Simulation summary

Hf8C3N2 (C2/m) / r²SCAN / hafnium 5d occupation number per atom: 2.8 / occupied Hf 5d band center relative to the Fermi level: -2.89 eV / carbon 2p occupation number per atom: 3.3 / occupied C 2p band center relative to the Fermi level: -3.77 eV / nitrogen 2p occupation number per atom: 4.1 / occupied N 2p band center relative to the Fermi level: -5.31 eV
Ga5P3Se3 (Pmm2), P(i) defect / r2SCAN with HSE06 band edges (remark: further charges may be stable) / zero-phonon transition energy for hole capture by the q = 0 defect: 0.86 eV / Franck–Condon relaxation energy on hole trapping by the 0 charge state: 0.93 eV